- HP2-SiS$_2$: r²SCAN unit cell volume (Z = 12) 820.1 Å³
- CsLi$_2$TaS$_4$ [I-42m]: HSE unit cell volume 423.8 Å³, number of atoms in the cell 16
- La$_2$NiO$_4$ [Cmce]: r²SCAN (remark: doubtful) unit cell volume (Z = 4) 381.2 Å³
- HfSnS$_2$Te$_2$ [P-3m1]: DFT-LDA unit cell volume 145.3 Å³, number of atoms in the cell 6, volume per atom 24.22 Å³
- K$_2$Ca(HF$_2$)$_4$ [P4/nnc]: r²SCAN unit cell volume 370.8 Å³, number of formula units Z 2, volume per atom 12.36 Å³
- Rb$_2$CdCl$_2$Br$_2$ [I4/mmm]: PBE0 unit cell volume (14 atoms) 476.7 Å³
- La2BiO3Br3 [Cmme]: r²SCAN unit cell volume (36 atoms) 807.1 Å³, volume per atom 22.42 Å³
- ordered W$_{0.75}$Mo$_{0.25}$S$_2$ [P-6m2]: GFN1-xTB (tight binding) unit cell volume (12 atoms) 205.7 Å³
- KRh$_2$Sb$_2$ [P4/nmm]: r2SCAN+rVV10 unit cell volume 220.5 Å³, number of formula units Z 2
- Sr5CaTe6 [C2/m]: r2SCAN+rVV10 unit cell volume 868.3 Å³, number of atoms in the cell 24
- GdCo$_2$Si$_2$ [I4/mmm]: GGA-PBE unit cell volume 148.8 Å³, number of formula units Z 2
- Fe$_2$CoGe [P4/mmm]: HISS unit cell volume 52.05 Å³, number of formula units Z 1
- Ba4BiS5 [I4/m]: r2SCAN+rVV10 unit cell volume 619.2 Å³, number of formula units Z 2
- Pt$_2$SbTe [R3m]: r2SCAN+rVV10 unit cell volume (hexagonal axes, Z = 3) 269.4 Å³
- BaPtAu4 [Cmmm]: PET-OMat-S (machine-learned potential) unit cell volume 265.3 Å³, number of formula units Z 2, volume per atom 22.11 Å³
- ordered K$_{0.25}$Rb$_{0.75}$LiTe [P-1]: HSE unit cell volume 764.7 Å³, number of atoms in the cell 24